Calculated properties

tetragonal indium(III) antimonide (InSb) [P42/mnm, #136] | DFT (PBEsol) | cell volume: 293.2 Å³ | number of formula units Z: 4